According to PBEsol, TiNb (space group Pm-3m) (remark: without LO-TO splitting) has a highest optical phonon frequency at Γ of 219 cm^-1.

At the LDA level, Ba2AgCuTe2F2 (space group P-4m2, No. 115) shows a V/N of 22.2 Å^3/atom.

At the r²SCAN level, Ca2PtH4 (space group Pmmn, No. 59) shows an electron effective mass mn* (density of states) of 1.2 m_0, a 300 K effective density of conduction-band states NC of 3.3e+19 per cm³, an energy separation to the next conduction band of 0.22 eV, a hole effective mass of 1.4 m_0, a density-of-states mass md* for holes of 3.7 m_0 and a valence-band effective DOS at 300 K of 1.8e+20 per cm³.

At the r²SCAN level, Sc2Pd5Au (space group Pbam) shows a (ρλ)_max (worst transport axis) of 25.5 ×10⁻¹⁶ Ω m².

At the r²SCAN with HSE06 band edges level, Zn vacancy in Ba3ZnNb2O9 (space group P-3m1) shows a (+4/+3) CTL below the CBM of 3.58 eV.

According to r²SCAN+rVV10, the LaScO3(100)–Mg(0001) interface has an interfacial distance of 1.65 Å.

At the vdW-DF-cx level, PtLi7 (space group Fm-3m, No. 225) (remark: doubtful: it includes the strain energy of another functional's geometry) shows a formation energy from the elements of -0.13 eV per atom.

According to r²SCAN+rVV10, Ba2ZnBi2 (space group Ibam, No. 72) has a phonon thermal conductivity κph in the direction where it is highest, from the Boltzmann equation with r2SCAN at 300 K of 1.56 W m⁻¹ K⁻¹.

According to r²SCAN, La3Rh2Ag2Si4 (space group Immm, No. 71) has a ħω_p (intraband, unscreened) of 3.13 eV, a smallest eigenvalue of the unscreened plasma frequency tensor of 2.97 eV, an energy of the lowest-lying plasmon of 13.89 eV, a solar energy absorption of an opaque layer of 50 %, a luminous transmittance of a 10 nm thick film of 33 % and a width of the hyperbolic region of 0.00 eV.

At the HSE06 level, the O self-interstitial in brookite titanium dioxide (space group Pbca, No. 61) shows a (+3/+2) CTL above the VBM of 0.80 eV, a (+3/+2) CTL below the CBM of 3.07 eV, a (+2/0) CTL above the VBM of 1.28 eV, a (+2/0) CTL below the CBM of 2.59 eV, a (0/−2) CTL above the VBM of 2.71 eV and a (0/−2) CTL below the CBM of 1.16 eV.

At the r²SCAN+U level, Ni3Mn2Sb(PO4)6 (space group P1, No. 1) shows a magnetic polarization J of 0.35 T and a spin polarization ratio at the Fermi level of 99 %.

At the r²SCAN+SOC level, Cs2CuH3 (space group P63/mmc, No. 194) shows an energy separation of the spin-split valence bands of 0.00 meV, a valence-band spin-splitting strength αv of 0.00 eV Å, a spin-splitting energy ΔE (CB) of 0.00 meV and a spin-splitting coefficient αCB of 0.00 eV Å.

According to r²SCAN, LaInGe (space group Cmcm, No. 63) has a V/N of 25.8 Å^3/atom.

According to r²SCAN, Ca2Ni4AlGe3 (space group P-4m2, No. 115) has a lightness in the CIE L*a*b* color space of 80, a color coordinate a* of -2, a CIELAB b* (+ yellow, − blue) of 8 and a CIE 1976 a,b chroma of 9.

At the HSE06 level, Na2Ba6Mn2Ru2O17 (space group P63/mmc, No. 194) shows a theoretical minimum direct energy gap of 2.89 eV.

According to HSE06+SOC, hole carriers in Sr2Si5N8 (space group Pmn21, No. 31) has a S (600 K, doping 1e+18 cm⁻³) of 708 uV/K, a S (600 K, doping 1e+19 cm⁻³) of 510 uV/K, a S (600 K, doping 1e+20 cm⁻³) of 313 uV/K and a S (600 K, doping 1e+21 cm⁻³) of 134 uV/K.

According to r²SCAN, Na4Sc3AlS8 (space group R-3m) has a scandium electric field gradient (Vzz) of 0.80 ×10²¹ V/m², an EFG asymmetry (Sc) of 0.34, an unsigned quadrupole coupling constant (QCC) of Sc of 4.27 MHz, a highest-frequency Sc NQR line of 0.903 MHz, an aluminum electric field gradient (Vzz) of -0.169 ×10²¹ V/m² and an EFG asymmetry (Al) of 0.00.

At the HSE06 level, ordered CuIn0.5Ga0.5S2(110) surface (space group I-4, No. 82) (top layer CuInS2, then S, from the bulk band edges) shows a surface IP of 5.88 eV.

According to r²SCAN, γ′-tetrairon nitride(111) surface has a surface formation energy of 2.11 J m-2.

At the r²SCAN+rVV10 level, 1T-PtSe2 (space group P-3m1) (at 300 K) shows a median group velocity of heat-carrying phonons along the direction of highest thermal conductivity of 2.1 km/s and a median τ of heat-carrying phonons along the κ_max direction of 27 ps.

According to r²SCAN+U, LiMoF4 (space group P21/c, No. 14) has a theoretical electronic band gap of 4.21 eV.

At the r²SCAN level, ZrTiMo (space group Imma, No. 74) shows a lightness in the CIE L*a*b* color space of 83, a color coordinate a* of -3, a CIELAB b* (+ yellow, − blue) of 1 and a CIE 1976 a,b chroma of 3.

According to r²SCAN+rVV10 shifted to the HSE06 gap, barium zirconium selenide (space group Pnma, No. 62) has a theoretical absorption edge offset above Eg of 0.08 eV, a threshold energy for direct absorption of 10 per micrometer of 1.79 eV, an absorption coefficient at 589 nm from direct transitions of 21 per μm and a theoretical maximum power conversion efficiency of a 0.5 μm thick solar cell from direct absorption of 30.9 %.

According to r²SCAN, LaHf2Co9 (space group R-3m, No. 166) has a volume dependence of the magnetic moment, ∂ln m/∂ln V of 1.27 and a hydrostatic bulk modulus of 141 GPa.

According to r²SCAN, ordered SrMg0.5Hg1.5 (space group Cm, No. 8) has a mean density of states in a window of roughly ±0.2 eV centred on EF of 0.663 states/eV per atom, a VRH shear modulus G of 11.40 GPa, an E_Hill of 30.90 GPa, a ν (Hill average) of 0.355, a longitudinal sound speed in the polycrystalline material of 2.559 km/s and a shear sound speed (polycrystalline) of 1.212 km/s.

At the r²SCAN shifted to the HSE06 gap+SOC level, RbTlCu2I4 (space group I222, No. 23) shows a threshold energy for direct absorption of 1 per micrometer of 3.28 eV, a theoretical absorption edge offset above Eg of 0.15 eV, a threshold energy for direct absorption of 10 per micrometer of 3.64 eV, an absorption coefficient at 589 nm from direct transitions of 0.00 per μm and a theoretical maximum power conversion efficiency of a 0.5 μm thick solar cell from direct absorption of 2.3 %.

At the r²SCAN level, GaAl6 (space group Pbcm, No. 57) shows a magnetic moment of 0.00 Bohr magnetons per atom.

At the SCAN+rVV10 level, AsS2 (space group C2/m, No. 12) shows a V/N of 20.8 Å^3/atom.

At the r²SCAN level, LaYGa2O6 (space group Fddd, No. 70) shows a formation energy from the elements of -2.97 eV per atom.

At the r²SCAN level, Mg3WO6 (space group R-3, No. 148) shows a hole Fröhlich coupling constant of 9.47 and an average energy of the polar longitudinal-optic modes of 76 meV.

According to AM05, Ag2Si (space group R-3m, No. 166) (in the Li2Si lattice) has a mean density of states in a window of roughly ±0.2 eV centred on EF of 0.242 states/eV per atom.

At the r²SCAN+rVV10 level, AgInUTe3 (space group Cmcm, No. 63) shows a modulus of the U atomic spin moment with SO coupling of 2.12 μ_B.